[r2SCAN] Cu2Bi2YO4Se2 (I4/mmm, No. 139), (105) surface plane, top layer O, then Cu, O and Se: surface energy = 0.5 J/m2